Computed values

formula	symmetry	case	theory	remark	result	measured
GaSiAsSe	P-3m1, No. 164	-	vdW-DF3-opt2	-	theoretical density 4.40 g/cm³; formation energy with respect to competing phases 19 meV/atom	-
La2SbSe	P4/mmm, No. 123	-	DFT-PBEsol	-	theoretical density 6.491 g/cm³; average nearest-neighbor distance ⟨d_NN⟩ 3.127 Å	-
intermetallic HfFeCu2	R3m, No. 160	-	DFT-r2SCAN	-	theoretical density 10.78 g/cm³; formation energy with respect to competing phases 99 meV/atom; crystal binding energy relative to isolated atoms 4.80 eV/atom; electronic DOS g(E_F) 0.63 per eV per atom	-
Cu2Hg2SnO5	P1	-	r²SCAN+rVV10	-	theoretical density 9.25 g/cm³; formation energy with respect to competing phases 62 meV/atom; crystal binding energy relative to isolated atoms 3.68 eV/atom; electronic DOS g(E_F) 0.08 per eV per atom	-
amorphous Ga–Ge–As–Se (20 at.% Ga, 25 at.% Ge, 6 at.% As and 49 at.% Se)	-	-	r²SCAN+rVV10	a learned potential made the glass	mass per unit volume 4.79 g/cm³	-
amorphous Co–Ni–Si–B (32 at.% Co, 29 at.% Ni, 8 at.% Si and 31 at.% B)	-	-	DFT-r2SCAN	a learned potential made the glass	density (d) 7.570 g/cm³; mean coordination number (MCN) 11.465; mean bond length 2.326 Å; formation energy per atom (E_form) -0.130 eV/atom	-
stannite copper zinc germanium sulfide	I-42m, No. 121	-	DFT-r2SCAN	-	theoretical density 4.409 g/cm³; average nearest-neighbor distance ⟨d_NN⟩ 2.274 Å; length of lattice vector a 5.281 Å; unit-cell parameter c 10.62 Å; mean distance d_avg of the 4 nearest atoms from the Cu site 2.280 Å	density = 4.354 g/cm³ (stannite, 300 K, X-ray), a = 5.342, c = 10.513 Å (stannite, 300 K)
intermetallic W4Rh	P4/mmm, No. 123	ISPIN = 1	DFT-r2SCAN	-	theoretical density 17.91 g/cm³; crystal binding energy relative to isolated atoms 7.31 eV/atom; electronic DOS g(E_F) 0.692 per eV per atom	-
intermetallic Ti2ReAl	Fm-3m, No. 225	-	DFT-PBEsol	-	theoretical density 8.50 g/cm³; formation energy with respect to competing phases 54 meV/atom; electronic DOS g(E_F) 0.33 per eV per atom	-
Mn2Au3Sb3 (manganese gold antimonide)	Imm2, No. 44	-	r²SCAN+rVV10	-	theoretical density 9.45 g/cm³; formation energy with respect to competing phases 46 meV/atom; crystal binding energy relative to isolated atoms 3.50 eV/atom; electronic DOS g(E_F) 0.29 per eV per atom	-
La3NiAu	C2/m	-	DFT-r2SCAN	-	theoretical density 7.92 g/cm³	-
amorphous Fe–Co–B (62 at.% Fe, 19 at.% Co and 19 at.% B)	-	-	DFT-r2SCAN	a learned potential made the glass	mass per unit volume 7.58 g/cm³	-